First-principles data

YbOSe (space group #129) was studied in DFT-r2SCAN, where its energy above the ground-state hull equals 98 meV atom⁻¹, its cohesive energy E_c equals 4.86 eV atom⁻¹, its D(E_F) equals 1.40 per eV per atom, its bare Sommerfeld coefficient equals 9.90 mJ/(mol K²), its density equals 7.74 g/cm³ and its DFT+SOC formation energy equals -2.429 eV atom⁻¹. BaRh₂InGa (space group #129) was studied in DFT-r2SCAN, where its energy above the ground-state hull equals 43 meV atom⁻¹, its cohesive energy E_c equals 4.23 eV atom⁻¹, its D(E_F) equals 0.48 per eV per atom, its bare Sommerfeld coefficient equals 5.65 mJ/(mol K²) and its density equals 8.13 g/cm³. LaNiCu₂ (space group #63) was studied in DFT-r2SCAN, where its energy above the ground-state hull equals 31 meV atom⁻¹, its cohesive energy E_c equals 4.27 eV atom⁻¹, its D(E_F) equals 0.51 per eV per atom, its bare Sommerfeld coefficient equals 4.80 mJ/(mol K²) and its density equals 7.80 g/cm³. Within DFT-r2SCAN, TiIr₄Al₃ (space group #139) is found to have an energy above the ground-state hull of 18 meV atom⁻¹, a cohesive energy E_c of 6.53 eV atom⁻¹, a D(E_F) of 0.30 per eV per atom, a bare Sommerfeld coefficient of 5.60 mJ/(mol K²), a density of 13.45 g/cm³ and a DFT+SOC formation energy of -1.013 eV atom⁻¹. Within DFT-r2SCAN, Lu2OsB6 (space group Pbam) is found to have an energy above the ground-state hull of 0.0 meV atom⁻¹, a cohesive energy E_c of 6.77 eV atom⁻¹, a D(E_F) of 0.07 per eV per atom, a bare Sommerfeld coefficient of 1.53 mJ/(mol K²), a density of 10.97 g/cm³ and a DFT+SOC formation energy of -0.773 eV atom⁻¹. Within DFT-r2SCAN, Zr₄NiGa (space group #97) is found to have an energy above the ground-state hull of 41 meV atom⁻¹, a cohesive energy E_c of 5.42 eV atom⁻¹, a D(E_F) of 1.13 per eV per atom, a bare Sommerfeld coefficient of 15.90 mJ/(mol K²) and a density of 7.07 g/cm³. Within DFT-r2SCAN, Ca2MnRh3 (space group R-3m) is found to have an energy above the ground-state hull of 0.0 meV atom⁻¹, a cohesive energy E_c of 4.40 eV atom⁻¹, a D(E_F) of 0.46 per eV per atom, a bare Sommerfeld coefficient of 6.42 mJ/(mol K²) and a density of 6.87 g/cm³. SrCuAlSi₂ (space group #119) was studied in DFT-r2SCAN, where its energy above the ground-state hull equals 34 meV atom⁻¹, its cohesive energy E_c equals 4.09 eV atom⁻¹, its D(E_F) equals 0.17 per eV per atom, its bare Sommerfeld coefficient equals 2.00 mJ/(mol K²) and its density equals 4.22 g/cm³. Mn₅Pd₆Sb (space group #10) was studied in DFT-r2SCAN, where its energy above the ground-state hull equals 43 meV atom⁻¹, its cohesive energy E_c equals 4.09 eV atom⁻¹, its D(E_F) equals 0.36 per eV per atom, its bare Sommerfeld coefficient equals 10.3 mJ/(mol K²), its density equals 9.30 g/cm³ and its DFT+SOC formation energy equals -0.478 eV atom⁻¹. Within DFT-r2SCAN, NiPd₂ (space group #62) is found to have an energy above the ground-state hull of 27 meV atom⁻¹, a cohesive energy E_c of 4.28 eV atom⁻¹, a D(E_F) of 0.71 per eV per atom, a bare Sommerfeld coefficient of 5.04 mJ/(mol K²) and a density of 10.91 g/cm³. Sc₅CuGa₄ (space group #123) was studied in DFT-r2SCAN, where its energy above the ground-state hull equals 59 meV atom⁻¹, its cohesive energy E_c equals 4.11 eV atom⁻¹, its D(E_F) equals 0.56 per eV per atom, its bare Sommerfeld coefficient equals 13.1 mJ/(mol K²) and its density equals 5.14 g/cm³. LaNi₃Sn₂ (space group #189) was studied in DFT-r2SCAN, where its energy above the ground-state hull equals 34 meV atom⁻¹, its cohesive energy E_c equals 4.52 eV atom⁻¹, its D(E_F) equals 0.59 per eV per atom, its bare Sommerfeld coefficient equals 8.34 mJ/(mol K²), its density equals 8.33 g/cm³ and its DFT+SOC formation energy equals -0.449 eV atom⁻¹.